Calculated properties

Ti3MoAl2 (space group P-3m1) by vdW-DF-cx → cell volume V (6 atoms) 94.28 Å³, volume per atom 15.71 Å³